Compound	Space group	Method	Result
SrIrPtSn2	P4/nmm	r2SCAN	dNN(Ir–Sn) 2.60 Å; dNN(Pt–Sn) 2.68 Å; dNN(Sr–Pt) 3.45 Å
Co3VSe4	R3m	r2SCAN	dNN(Co–Se) 2.35 Å; dNN(V–Se) 2.37 Å
Ca4MnTa3N8	R-3m	r2SCAN	dNN(Ta–N) 2.14 Å; dNN(Mn–N) 2.24 Å; dNN(Ca–N) 2.38 Å
DyHoMgS4	Imma	r2SCAN	dNN(Mg–S) 2.49 Å; dNN(Ho–S) 2.72 Å; dNN(Dy–S) 2.73 Å
TaOBr2	C2/m	r²SCAN+rVV10	dNN(Ta–O) 1.92 Å; dNN(Ta–Br) 2.57 Å
Ca2Ag3Ga	Cm	r2SCAN	dNN(Ag–Ga) 2.63 Å; dNN(Ca–Ag) 3.11 Å
LaY3Sc4O12	Pm	r2SCAN	dNN(Sc–O) 2.07 Å; dNN(Y–O) 2.22 Å; dNN(La–O) 2.35 Å
In2Te3	Cc	r²SCAN+rVV10	dNN(In–Te) 2.73 Å
NaSr4B3N6	Im-3m	r2SCAN	dNN(B–N) 1.34 Å; dNN(Na–N) 2.43 Å; dNN(Sr–N) 2.72 Å
Au2ZrSn	I4/mmm	r2SCAN	dNN(Au–Sn) 3.04 Å; dNN(Au–Zr) 3.04 Å
GdO(IO3)	Pca21	r²SCAN+rVV10	dNN(I–O) 1.82 Å; dNN(Gd–O) 2.24 Å
FeSbTe	Pmn21	r2SCAN	dNN(Fe–Sb) 2.55 Å; dNN(Fe–Te) 2.57 Å
LaLuS3	Cmcm	r2SCAN	dNN(Lu–S) 2.61 Å; dNN(La–S) 2.84 Å
Cr3Ni	Pm-3n	r2SCAN	minimum Cr–Cr interatomic distance 2.30 Å; dNN(Cr–Ni) 2.57 Å
La3SI7	P3m1	r²SCAN+rVV10	dNN(La–S) 2.76 Å; dNN(La–I) 3.18 Å
RbAgCrO4	P31c	r2SCAN	dNN(Cr–O) 1.64 Å; dNN(Ag–O) 2.24 Å; dNN(Rb–O) 2.95 Å
MoPd	Pmma	r2SCAN	minimum Mo–Mo interatomic distance 2.72 Å; minimum Pd–Pd interatomic distance 2.72 Å
BaCu2GaSn	P4/nmm	r2SCAN	dNN(Cu–Ga) 2.52 Å; dNN(Cu–Sn) 2.75 Å; dNN(Ba–Cu) 3.37 Å
Ti(PO4)F	C2/c	r2SCAN	dNN(P–O) 1.53 Å; dNN(Ti–O) 1.90 Å; dNN(Ti–F) 1.95 Å
CsAg2PSe4	I222	r²SCAN+rVV10	dNN(P–Se) 2.22 Å; dNN(Ag–Se) 2.54 Å; dNN(Cs–Se) 3.53 Å
Sb6O13	P21/m	r2SCAN	dNN(Sb–O) 1.90 Å
C16H12AgClN2O4S	P-1	r²SCAN+rVV10	dNN(C–H) 1.08 Å; dNN(C–N) 1.16 Å; minimum C–C interatomic distance 1.38 Å; dNN(O–Cl) 1.44 Å; dNN(C–S) 1.83 Å; dNN(Ag–N) 2.20 Å
HfCo3P2	C2/m	r2SCAN	dNN(Co–P) 2.11 Å; dNN(Hf–P) 2.70 Å; dNN(Hf–Co) 2.73 Å
RbGeBr2F	P21/m	r²SCAN+rVV10	dNN(Ge–F) 1.80 Å; dNN(Ge–Br) 2.55 Å; dNN(Rb–F) 2.76 Å